DFT-r2SCAN predicts that Ca2PtSn3 [Cm] has an elastic constant (C11) of 102 GPa, an elastic constant (C12) of 45.2 GPa, an elastic constant (C13) of 34.2 GPa, an elastic constant (C22) of 102 GPa, an elastic constant (C23) of 55.6 GPa and an elastic constant (C33) of 83.0 GPa.
DFT-r2SCAN gives rhombohedral Ta$_{3}$Fe$_{4}$Ga [R$\bar{3}$m] a states at Fermi level with spin-orbit coupling of 0.39 per eV per atom.
DFT-r2SCAN gives YbSb2S4 [Pnma, orthorhombic] a states at Fermi level with spin-orbit coupling of 0.76 per eV per atom.
DFT-r2SCAN gives cubic Cu$_{7}$Zn [Fm$\bar{3}$m] a permittivity at 633 nm (ε1) of -12 and a permittivity at 633 nm (ε2) of 6.3.
DFT-r2SCAN predicts that orthorhombic YbAu$_{3}$ (001) [Pmmn] (15.6 Å film) (remark: doubtful) has a density of states within about 0.2 eV of the Fermi level of 0.258 states/eV per atom.
r²SCAN+rVV10 gives monoclinic Cs$_{2}$GeH$_{4}$ [P2$_{1}$/m] a hole mass (along b) of 5.6 m_e, a hole mass (normal to the ab plane) of 12 m_e and a hole mass (along a) of 25 m_e.
DFT-r2SCAN gives hexagonal GaHf$_{3}$N$_{2}$ [P6$_{3}$/mmc] (remark: metallic, and in good metals electrons carry most of the heat) a bulk over shear modulus of 1.52, a longitudinal sound speed of 5.46 km/s, a transverse sound speed of 3.23 km/s, a mean sound speed of 3.58 km/s, a Debye temperature of 442 K and a minimum lattice thermal conductivity of 1.1 W/(m K).
r²SCAN+rVV10 with HSE06 band edges gives a film of cubic CrN(100) on rock-salt MgO(100) a valence offset (film less substrate) of 3.24 eV and a conduction offset (film less substrate) of -1.83 eV.